Calculations on Sc₄Li₃Zn (P4/mmm) with MACE-MPA-0 (machine-learned potential) yield a volume of the conventional unit cell of 163.7 Å³ and a number of formula units Z of 1.
With r²SCAN, we obtain for Mg14InSn (P4/mmm) a unit cell volume (16 atoms) of 359.8 Å³ and a volume per atom of 22.49 Å³.
With r²SCAN, we obtain for Ca₄PdCu₃ (Pmm2) a unit cell volume (Z = 1) of 188.6 Å³ and a volume per atom of 23.58 Å³.
Calculations on ScGaF6 (R-3) with r²SCAN yield a unit cell volume (hexagonal axes) of 322.1 Å³ and a number of formula units Z of 3.